r2SCAN meta-GGA run on Ir8Nb (space group I4/mmm) finished: 4d-projected local density of states at the Fermi level per eV per niobium atom = 0.25, 5d-projected local density of states at the Fermi level per eV per iridium atom = 0.77
r2SCAN meta-GGA run on Pt9Sc2Ge (space group P4/mmm) finished: perceptual lightness L* = 81, CIE a* = -1, b* (CIELAB color) = -3, CIELAB chroma = 3
DFT (PBEsol) run on AlSc2YN4 (space group Pmmm) (remark: without LO-TO splitting) finished: maximum zone-center phonon frequency (no LO-TO splitting) = 638 cm⁻¹
r2SCAN meta-GGA run on strontium uranate(11-20) surface (space group R-3m), 3.9 Å film finished: surface energy σ = 0.72 J/m^2
r2SCAN meta-GGA run on Pt6FeMo (space group P4/mmm) finished: net spin moment = 0.00 μB per atom
HISS run on Al6PdCa (space group P4/mmm) (remark: without LO-TO splitting) finished: maximum zone-center phonon frequency (no LO-TO splitting) = 413 cm⁻¹
r2SCAN meta-GGA run on Pt6VHf (space group P4/mmm) finished: K_0 = 248 GPa
DFT (PBEsol) run on ordered Hf0.5Ti0.5MoO5 (space group P-1) finished: average electron effective mass = 1.03 m0
HSE06 hybrid DFT run on Ga3AuNi4 (space group P4/mmm) finished: computed band gap E_g = 0.00 eV
r2SCAN meta-GGA run on Ni6MnGe6 (space group P6/mmm) finished: computed band gap E_g = 0.00 eV
r2SCAN meta-GGA run on Pt6VMg (space group P4/mmm) finished: DOS at E_F with SOC = 0.80 per eV per atom, cohesive energy E_c including the spin-orbit interaction = 5.25 eV/atom
MACE-MPA-0 (machine-learned potential) run on NbVW2 (space group Fm-3m) finished: polycrystalline shear modulus in the Voigt-Reuss-Hill approximation = 82.05 GPa, Young's modulus E in the Hill approximation = 224.2 GPa, C11 = 464.2 GPa, C12 = 186.8 GPa, C44 = 56.91 GPa, Poisson's ratio (Hill) = 0.366
r2SCAN meta-GGA run on MnTmGe (space group Pnma) finished: shear elastic modulus = 61.4 GPa, elastic modulus (E) = 149 GPa, transverse contraction ratio = 0.21, volumetric mass density = 8.57 g/cc, bulk modulus B = 86.3 GPa, universal anisotropy = 0.29
r2SCAN meta-GGA run on zincblende Si0.5Ge0.5 (space group F-43m) finished: cell volume per atom = 21.3 Å^3/atom
r2SCAN meta-GGA run on cubanite (CuFe2S3) (space group Pnma) finished: hull distance = 0.0 meV per atom, E_coh per atom = 4.24 eV/atom, volumetric mass density = 4.09 g/cc [experiment: density = 4.1 g/cm³ (cubanite)]
r2SCAN+rVV10 run on ThLa2(001) surface (space group Immm) finished: electron work function = 3.01 eV
the Bethe-Salpeter equation (on r2SCAN's bands) run on Si3O6At (space group C2/m) finished: BSE binding energy of the lowest singlet exciton = 2.450 eV, energy difference ΔE between the first non-dark singlet state and the lowest singlet state = 0.000 meV, singlet–triplet exchange splitting of the lowest exciton = 593.7 meV
r2SCAN, against HSE06's band edges run on Al5Bi3O12 (space group Ia-3d), Bi-site Sn (SnBi) finished: defect donor level below the conduction band edge = 2.01 eV, energy of the defect's acceptor level (E_VBM = 0) = 2.36 eV, depth of the defect's deepest level from the nearer band edge = 2.01 eV
r2SCAN meta-GGA run on ZnNiCoGe (space group F-43m) finished: fractional change in magnetic moment per fractional change in volume = 1.09, bulk modulus B = 169 GPa
r2SCAN meta-GGA run on ZnRhY (space group P31m) finished: a = 7.100 angstrom, length of lattice vector c = 3.864 angstrom
r2SCAN meta-GGA run on PbIr2Tb2(11-3) surface (space group C2/c) finished: surface energy σ = 1.16 J/m^2
r2SCAN meta-GGA run on IrCs2H4F10 (space group P2_1/c), 193Ir Mössbauer effect finished: Ir isomer shift δ (vs. Ir metal) = -1.69 mm/s
r2SCAN+U run on CoMgSr3O6 (space group C2/c) finished: hull distance = 0.0 meV per atom, volumetric mass density = 5.20 g/cc
r2SCAN+rVV10 run on SiAsSe (space group Pnna) finished: average electron effective mass = 1.00 m0
HSE06 hybrid DFT run on amorphous Y2O3, Lu on Y's site, mean over sites (remark: this method failed its lab check; a learned potential made the glass; the carrier often lies away from the defect) finished: (+/0) thermodynamic transition level above the valence band edge = 0.64 eV, donor ionization energy (+/0) = 4.56 eV, acceptor ionization energy (0/−) = 4.75 eV, (0/−) thermodynamic transition level below the conduction band edge = 0.45 eV
r2SCAN meta-GGA run on dimolybdenum nitride (space group P6_3/mmc), neutral N vacancy (VN), N-rich finished: defect formation energy (no ionic relaxation) = 3.15 eV, change in net magnetic moment = 0.0 μB
HISS run on eta-Hf3N2 finished: D(E) averaged from about 0.2 eV below to about 0.2 eV above E_F = 0.183 states/eV per atom
r2SCAN+rVV10 run on P21/c HfO2(11-1) on P21/c TaON(11-1) finished: work of separation (WoS) = 2.98 J/m^2, shortest nearest-neighbor distance across the interface = 2.00 angstrom, interface dipole = -0.295 eV
DFT (PBEsol) run on Fe4Pd4Ni (space group I4/mmm), (001) surface, 7.2 Å film (remark: doubtful) finished: DOS spin polarization near E_F = -63.98 %
PBEsol+D3(BJ)-ATM run on chalcopyrite-type BeSiP2 finished: C44 = 88.08 GPa, Poisson's ratio (Hill) = 0.216, polycrystalline longitudinal elastic wave velocity v_l = 8.824 km s⁻¹, speed of sound (shear waves, polycrystal) = 5.309 km s⁻¹, θ_D from elastic constants = 692.3 K
HSE06 hybrid DFT run on AuZr2B2(110) surface (space group Cmmm), 12.2 Å film finished: computed band gap E_g = 0.00 eV
r2SCAN meta-GGA run on Heusler ZnNi2Ge finished: superconducting pairing gap = 0.27 meV, relative width of the superconducting gap distribution = 110 %, London magnetic penetration depth = 36 nm, coherence length in the superconducting state = 340 nm, electronic specific heat coefficient γ including electron-phonon enhancement = 6.7 mJ/(K² mol of formula units), density of states at the Fermi level for both spins = 0.44 per eV per atom